First-principles data

According to DFT-HSE06, interstitial hydrogen (H_{i}) in triclinic ordered Hf0.875Zr0.125O2 (P-1) has an E(1-/1+) - E_VBM of 3.96 eV and an E_CBM - E(1-/1+) of 1.63 eV.
According to r2SCAN+rVV10 with HSE06 band edges, P42/nmc Zn3P2(001) on Fd-3m Si(100) has a valence band step from Si to Zn3P2 of -0.294 eV and a conduction band step from Si to Zn3P2 of -0.239 eV.
According to r2SCAN with HSE06 band edges, InP3 on GaAs(110) (remark: this method failed its lab check) has a ΦBn of 0.59 eV and a ΦBp of 0.64 eV.
At the DFT-r2SCAN level, tetragonal LaAu6Al (P4/mmm) shows a volume of 20.7 Å^3/atom.
According to r2SCAN + SOC, mobile electrons in tetragonal CuGa3P2Se2 (P-4m2) (remark: The undoped crystal's own electrons and holes change the coefficient by 10 μV/K or more up to 10¹⁸ per cm³ at 900 K, and the second set's often at heavier doping and lower temperature too. Those values hang on the gap, and on giving electrons and holes the same relaxation time. r2SCAN usually makes a gap too narrow. HSE06 gives these bands a gap of 1.53 eV) has a Seebeck coefficient (1e+18 cm⁻³ doping, 900 K) of -488 uV/K, a Seebeck coefficient (1e+19 cm⁻³ doping, 900 K) of -349 uV/K, a Seebeck coefficient (1e+20 cm⁻³ doping, 900 K) of -192 uV/K and a Seebeck coefficient (1e+21 cm⁻³ doping, 900 K) of -107 uV/K.
According to DFT-r2SCAN, monoclinic VFe4Ga (C2/m) has an on-site magnetic moment m_V of -1.47 μB and an on-site magnetic moment m_Ga of -0.08 μB.
At the r2SCAN+D3(BJ) level, an orthorhombic Sc3Cu(010) slab (Immm) (slab thickness = 7.1 Å) shows a surface energy σ of 1.43 J/m2.
According to r2SCAN+rVV10, Ca2TeSe (R-3m) has a rigidity modulus of 32 GPa and a Young's modulus of 78 GPa.
According to DFT-r2SCAN, orthorhombic CuAl (Pmma) has a DOS at the Fermi level of 0.17 per eV per atom.
According to DFT-r2SCAN, Zn4Se3S (P-43m) (at 600 K) has a cubic anharmonic force as a percentage of the harmonic force at classical thermal displacements of 28, a Γ_4ph as a percentage of Γ_total for heat-carrying phonons of 25 and a percentage contribution of tunneling to thermal conductivity of 4.
At the DFT-r2SCAN level, SrNb2O6 (Pbam) shows an electron effective mass for density of states calculations of 1.1 m_0, an effective density of states for electrons at room temperature of 2.8e+19 cm^-3, an E_CB2 − E_CB1 of 0.23 eV, an effective mass (holes) of 2.4 m_0, a density of states effective mass of holes of 3.2 m_0 and an effective DOS Nv (T = 300 K) of 1.4e+20 cm^-3.
According to r2SCAN+rVV10, body-centered cubic Nb (110) on top of monoclinic CaTiSiO5 (100) (remark: this method failed a lab check: work of separation) has a work of separation (WoS) of 1.89 J/m2.
According to DFT-r2SCAN, monoclinic RbK2PdF6 (P21/c) has a F 2p electron count per atom (filled states) of 5.7 and a DOS-weighted average of E − E_VBM over occupied F 2p states of -3.63 eV.
At the DFT-r2SCAN level, ScAuZn2 (F-43m) shows a ratio of absorption cross-section to particle volume for a small sphere suspended in water at wavelengths of 400 to 700 nm of 18 μm²/μm³ and a ratio of absorption cross-section to particle volume for a small sphere suspended in water at wavelengths of 700 to 1350 nm of 4.3 μm²/μm³.
According to DFT-r2SCAN, triclinic LuOsPd (P-1) has a total magnetic moment per atom of 0.00 Bohr magnetons per atom.
At the r2SCAN + SOC level, mobile electrons in trigonal GaSiTe3 (P-31m) (remark: The undoped crystal's own electrons and holes change the coefficient by 10 μV/K or more up to 10¹⁸ per cm³ at 300 K, up to 10¹⁹ at 600 K and up to 10²⁰ at 900 K, and the second set's often at heavier doping and lower temperature too. Those values hang on the gap, and on giving electrons and holes the same relaxation time. r2SCAN usually makes a gap too narrow. HSE06 gives these bands a gap of 0.42 eV) shows a Seebeck coefficient (1e+18 cm⁻³ doping, 900 K) of -87 uV/K, a Seebeck coefficient (1e+19 cm⁻³ doping, 900 K) of -111 uV/K, a Seebeck coefficient (1e+20 cm⁻³ doping, 900 K) of -194 uV/K and a Seebeck coefficient (1e+21 cm⁻³ doping, 900 K) of -81 uV/K.
According to r2SCAN with HSE06 band edges, a substitutional iron impurity at the magnesium site (Fe_{Mg}) in monoclinic Ba2MgGa2P4 (C2/m) has a zero-phonon line for electron capture in charge state +3 of 0.62 eV, a Franck–Condon relaxation energy on electron trapping by the +3 charge state of 0.31 eV, a mean phonon energy ħω for electron capture at q = +3 of 32 meV, a lower bound to the Huang-Rhys S factor for electron capture at a centre in charge state +3 of 9.5, a classical electron capture barrier ΔEb (initial charge +3) of 0.08 eV and an Eem (radiative e⁻ capture, initial charge +3) of 0.32 eV.
At the DFT-r2SCAN level, a tetragonal MoTc2Si(110) slab (P42/mmc) shows an E_vac − EF of 4.78 eV.
At the DFT-r2SCAN level, monoclinic Co3NiAg2Al15 (Cm) (remark: doubtful: it includes the strain energy of another functional's geometry) shows a ΔE_mix vs. R3m CoNiAl5 and R3m CoAgAl5 of 14.95 meV per atom.
At the DFT-r2SCAN level, hexagonal ZnHf3N2 (P63/mmc) shows a mean Bader basin volume V_Bader of Zn of 21.6 Å3, a mean Bader basin volume V_Bader of Hf of 13.1 Å3 and a mean Bader basin volume V_Bader of N of 12.0 Å3.
At the DFT-r2SCAN level, tetragonal HfNi15Sn4 (P4/mmm) shows a D(EF) with spin-orbit interaction of 0.44 per eV per atom.
At the DFT-r2SCAN level, Li2AgF6 (P42/mnm) shows an electron effective mass for density of states calculations of 32 m_0, an effective density of states for electrons at room temperature of 4.5e+21 cm^-3, an energy offset of the next same-spin conduction band of 0.00 eV, an effective mass (holes) of 2.8 m_0, a density of states effective mass of holes of 15 m_0 and an effective DOS Nv (T = 300 K) of 1.5e+21 cm^-3.
At the r2SCAN+rVV10 level, amorphous Al69La26Si5 oxide (remark: a learned potential made the glass) shows a gravimetric density of 4.200 g cm⁻³, a Young's modulus of 119.416 GPa, an avg. CN of cations of 5.229, a mean nearest-neighbour bond distance of 2.064 Å and an energy of formation of -3.374 eV/atom.
According to HSE06 + SOC, mobile electrons in monoclinic Bi2Si2O7 (C2/m) has a Seebeck coefficient (1e+18 cm⁻³ doping, 300 K) of -468 uV/K, a Seebeck coefficient (1e+19 cm⁻³ doping, 300 K) of -273 uV/K, a Seebeck coefficient (1e+20 cm⁻³ doping, 300 K) of -106 uV/K and a Seebeck coefficient (1e+21 cm⁻³ doping, 300 K) of -27 uV/K.